First-principles data

Fe1 Ni1 Pd1 (#44) was studied in WC, where its net magnetic moment equals 3.71 μB/formula unit.
Within r²SCAN, N4 W1 Zr2 (#65) (remark: the magnetic order is undecided) is found to have a net magnetic moment per formula unit of 0.29 μB.
Within r²SCAN, ThSi2 (P6/mmm) is found to have a net moment of 0.00 μB per formula unit.
MnFePtNi (Pmmm) was studied in GGA-PBEsol (remark: not the ground state), where its magnetic moment equals 5.48 μB/formula unit.
HfW4N5 (R-3m) was studied in r²SCAN, where its magnetic moment equals 0.00 μB/formula unit.
Within HSE, F6 Mg1 Pt1 (#148) is found to have a total spin moment of 0.00 μB/formula unit.
LiYMgBr6 (P312) was studied in r²SCAN+rVV10, where its magnetic moment per formula unit equals 0.00 μB.
Ag1 In2 Na2 Pd3 (#115) was studied in r²SCAN, where its net magnetic moment per formula unit equals 0.00 μB.
Br6 Pu1 Sr1 Tl1 (#163) was studied in r²SCAN+U, where its magnetic moment per formula unit equals 5.00 μB.
Within r²SCAN+rVV10, As1 Nd1 O4 (#141) (remark: 4f moments left out) is found to have a total magnetic moment of 0.00 μB/formula unit.
Gd1 O2 Sb1 Th1 (#64) was studied in r²SCAN, where its net moment equals 0.00 μB/formula unit.
In15 Ni1 S8 Se16 (#8) was studied in r²SCAN+rVV10, where its magnetic moment equals 0.00 μB/formula unit.